First-principles data

We ran r2SCAN+U on CaCuO₇P₂ (P1̄) and found that its Curie Weiss temperature is -16 K.

We ran r2SCAN on B₃Ca₄KO₉ (Ama2) and found that its static dielectric constant is 14.6.

When Sc3Mo (Pnma) is calculated with r2SCAN, the unscreened plasma energy of free electrons is 1.87 eV, the least unscreened plasma energy over polarisations is 1.65 eV, the lowest plasmon is 10.10 eV, the plasmonic quality −ε1/ε2 at 633 nm is 0.02, the sunlight absorbed by an opaque piece is 39 % and the daylight through a 10 nm film is 16 %.

We ran r2SCAN+rVV10 on KUBr6 (C2/m) and found that its sizes of spin moments (with spin-orbit coupling, U) is 1.09 μB.